Simulation summary

## AlAg2Sr2 (space group Immm, orthorhombic)
r2SCAN results
λ: 0.339
electronic mean free path at T = 300 K: 7.347 nm

## MgLa (space group Imma, orthorhombic)
r2SCAN results
λ: 0.776
electronic mean free path at T = 300 K: 3.264 nm

## MoW2TaSi8 (space group Pmmm, orthorhombic)
r2SCAN results
λ: 0.243
electronic mean free path at T = 300 K: 10.95 nm

## Nb2Ti2CN2 (space group Imm2), on the lattice of Nb2Mo2CN2
PBEsol results
λ: 0.550
electronic mean free path at T = 300 K: 3.525 nm